formula; space group; functional; remark; calculated E_onset − Eg [eV]; optical absorption edge at 10 μm⁻¹ (direct transitions only) [eV]; linear absorption coefficient (direct transitions, 589 nm) [per μm]; ideal solar cell efficiency η (thickness L = 0.5 μm, direct absorption) [%]
ErTlP2Se6; P21, monoclinic; r2SCAN+rVV10 shifted to the HSE06 gap; 4f levels left out; 0.37; 2.90; 0.00; 11.6
CrMg2O4; C2/c, monoclinic; r2SCAN+U shifted to the HSE06 gap; -; 0.16; 2.78; 0.00; 10.8
Tl3I2Cl; C2/c, monoclinic; r2SCAN+rVV10 shifted to the HSE06 gap; -; 0.08; 3.44; 0.00; 7.1
RuK2Br2Cl4; Fmmm, orthorhombic; r2SCAN+rVV10 shifted to the HSE06 gap; -; 1.09; 2.82; 0.0089; 5.9
magnesium indium telluride (MgIn2Te4); P-42m, tetragonal; r2SCAN+rVV10 shifted to the HSE06 gap; -; 0.08; 2.53; 4.5; 27.1
Li3BaSr2BiSb2; Amm2; r2SCAN shifted to the HSE06 gap with spin–orbit coupling; -; 0.58; 2.09; 11; 21.0
BSF; Amm2, orthorhombic; r2SCAN+rVV10 shifted to the HSE06 gap; -; 0.37; 3.98; 0.00; 0.0
VCrGdO6; Cc, monoclinic; r2SCAN+U shifted to the HSE06 gap; -; 0.06; 2.76; 0.00; 11.2
Pr2LiNaTe4; P2/m, monoclinic; r2SCAN+rVV10 shifted to the HSE06 gap; 4f levels left out; 0.98; 2.60; 0.00; 6.9
CsPbVI6; P1; r2SCAN+U+rVV10 shifted to the HSE06 gap; -; 0.04; 3.31; 7.3; 25.7
Er2OBr3; C2/m, monoclinic; r2SCAN+rVV10 shifted to the HSE06 gap; 4f levels left out; 0.15; 1.87; 18; 25.8
SnSr3S4; Pmm2, orthorhombic; r2SCAN+rVV10 shifted to the HSE06 gap; -; 0.02; 2.55; 6.7; 32.3
LiSbBr4; P2/m, monoclinic; r2SCAN+rVV10 shifted to the HSE06 gap; -; 0.36; 3.32; 0.00; 6.4
C3H3Br2Cu2N3; P63mc, hexagonal; r2SCAN+rVV10 shifted to the HSE06 gap; -; 0.04; 2.41; 4.3; 21.5
MnTl2SiPo4; I-42m; r2SCAN+rVV10 shifted to the HSE06 gap; -; 0.48; 1.46; 29; 11.6
NbIr2Ba3O9; P63/mmc, hexagonal; r2SCAN shifted to the HSE06 gap; -; 0.20; 1.58; 7.3; 27.2